Calculated properties

Task: estimate the DFT (PBEsol) result for Y₂Co₂RhGe (C2/m).
Answer: bulk modulus 143 GPa